{"formula": "delta-molybdenum mononitride", "sg": "P6_3mc, no. 186", "xc": "DFT (PBE)", "cell volume V [Å³]": 162.9, "number of formula units Z": 8, "volume per atom [Å³]": 10.18}
{"formula": "orthorhombic intermetallic Ti3Zn2Ga", "sg": "Cmmm, no. 65", "xc": "DFT-LDA", "cell volume V [Å³]": 173.4, "number of formula units Z": 2, "volume per atom [Å³]": 14.45}